{"formula": "silver copper fluoride Ag3CuF7", "sg": "Cm", "xc": "r2SCAN meta-GGA", "magnetic moment [μB/atom]": 0.27}
{"formula": "V6PdGa", "sg": "Pm-3", "xc": "AM05", "magnetic moment [μB/atom]": 0.00}
{"formula": "TiOBr", "sg": "Pmmn", "xc": "vdW-DF3-opt2", "magnetic moment [μB/atom]": 0.00}
{"formula": "lanthanum manganese iron selenide La3MnFeSe7", "sg": "P63", "xc": "r2SCAN meta-GGA", "magnetic moment [μB/atom]": 0.00}
{"formula": "Sr-Zn compound SrZn5", "sg": "Pnma", "xc": "r2SCAN meta-GGA", "magnetic moment [μB/atom]": 0.00}
{"formula": "La4NiO8", "sg": "Cmmm", "xc": "r2SCAN+U", "magnetic moment [μB/atom]": 0.00}
{"formula": "Mo-Cr compound MoCr", "sg": "Imma", "xc": "r2SCAN meta-GGA", "magnetic moment [μB/atom]": 0.00}
{"formula": "MnGa2I6Cl2", "sg": "C2/m", "xc": "r2SCAN+U+rVV10", "magnetic moment [μB/atom]": 0.00}